Calculated properties

[r²SCAN] magnesium zirconate (MgZrO3) (#148): electronic permittivity = 3.86, lowest optical vibration at Γ = 176 cm⁻¹, highest vibration at Γ, with the longitudinal shift = 738 cm⁻¹, mean frequency of the polar vibrations = 316 cm⁻¹
[GGA-PBEsol] Nb2BAs (P63/mmc), (11-20) surface, 6.7 Å film: computed band gap = 0.0 eV